DFT results

Ta4 Ti1 W1 [C2/m] by r2SCAN -> permittivity at 633 nm (ε1) -2.8, permittivity at 633 nm (ε2) 13
Ga5 Y2 Zn1 [I4mm] by r2SCAN -> nearest neighbours (Zn–Ga) 2.79 Å, nearest neighbours (Ga–Ga) 2.80 Å, nearest neighbours (Y–Ga) 2.99 Å
O5 Pd1 Tc1 [P1] by r2SCAN+rVV10 -> nearest neighbours (Tc–O) 1.68 Å, nearest neighbours (Pd–O) 1.87 Å
Al4 Co1 Ni1 Y2 [Amm2] by r2SCAN -> quadrupole coupling size (Ni) 8.46 MHz, highest NQR line (Ni) 4.32 MHz
CsGeAsTe3 [P21/m] by r2SCAN+rVV10 -> mean Bader charge (Cs) 0.76 e, mean Bader charge (Ge) 0.30 e, mean Bader charge (As) 0.31 e, mean Bader charge (Te) -0.46 e
Mo2 Si6 W1 [C222] by r2SCAN -> volume 13.3 Å³ per atom
SnTe3 [P4/mmm] by WC -> lowest optical phonon at the zone centre (negative if imaginary) 39.74 cm⁻¹
K2CuIrH6 [P-3m1] by MACE-MPA-0 (machine-learned potential) -> lowest optical phonon at the zone centre (negative if imaginary) -66.69 cm⁻¹